r2SCAN predicts that ZnCoSe2 (P-4m2) has a density of 5.34 g/cm³, an energy above the convex hull of competing phases of 0 meV per atom and a cohesive energy Ec of 3.39 eV per atom.
r2SCAN gives LaTlIn (P63/mmc) (spin-paired calculation) a density of 8.78 g/cm³, a cohesive energy Ec of 3.32 eV per atom and a Fermi-level density of states of 0.667 per eV per atom.
r2SCAN gives CaRh2O4 (Pmmn) a density of 5.93 g/cm³, an energy above the convex hull of competing phases of 84 meV per atom and a cohesive energy Ec of 5.05 eV per atom.
r2SCAN+rVV10 predicts that Y2CBr2 (P3m1) has a density of 4.91 g/cm³, an energy above the convex hull of competing phases of 19 meV per atom and a cohesive energy Ec of 5.41 eV per atom.
r2SCAN predicts that MnNi2Cu (P4/mmm) has a density of 8.56 g/cm³, an energy above the convex hull of competing phases of 41 meV per atom, a cohesive energy Ec of 4.24 eV per atom and a Fermi-level density of states of 0.72 per eV per atom.
r2SCAN+rVV10 predicts that BaSn2S3 (Cm) has a density of 4.79 g/cm³, an energy above the convex hull of competing phases of 49 meV per atom and a cohesive energy Ec of 4.22 eV per atom. As measured, BaSn2S3 (α, orthorhombic) has a density of 4.828 g/cm³ (powder, experimental, below X-ray density).
r2SCAN predicts that Li5Ru2Al4 (R-3m) has a density of 3.61 g/cm³, an energy above the convex hull of competing phases of 82 meV per atom, a cohesive energy Ec of 3.51 eV per atom and a Fermi-level density of states of 0.43 per eV per atom.
r2SCAN gives cubic CsCdCl3 (Pm-3m) a density of 4.02 g/cm³, an energy above the convex hull of competing phases of -20 meV per atom and a cohesive energy Ec of 2.92 eV per atom. Measurements on CsCdCl3 (P63/mmc) find a density of 3.96 g/cm³ (single crystal, measured density).